Calculations on BaCl4 in P-1 with r2SCAN+rVV10 yield a volume of the conventional unit cell of 278.9 Å³, a number of formula units Z of 2 and a volume per atom of 27.89 Å³.